CuInSn [F-43m]
functional: GGA-PBEsol
unit cell volume: 252.3 Å³
number of formula units Z: 4

monoclinic gadolinium sesquioxide [C2/m, no. 12]
functional: r²SCAN
unit cell volume (30 atoms): 433.8 Å³
volume per atom: 14.46 Å³

C1 Hf1 N2 Ti2 [P-3m1, no. 164]
functional: r²SCAN
unit cell volume: 63.15 Å³
number of atoms in the cell: 6

Ag7 Al4 Co2 Ge2 Ni3 [P4/mmm, no. 123]
functional: r²SCAN
unit cell volume (Z = 1): 257.6 Å³
volume per atom: 14.31 Å³

B19 AuCd
functional: r²SCAN
unit cell volume (4 atoms): 75.24 Å³
volume per atom: 18.81 Å³

PuGa3 [Pm-3m]
functional: GGA-PBEsol
unit cell volume: 73.74 Å³
number of formula units Z: 1
volume per atom: 18.44 Å³

tetragonal calcium disilicide
functional: GGA-PBEsol
unit cell volume: 240.3 Å³
number of atoms in the cell: 12

Hf1 Pd1 Si2 Ta1 [Cm, no. 8]
functional: HSE
unit cell volume (Z = 2): 156.8 Å³
volume per atom: 15.68 Å³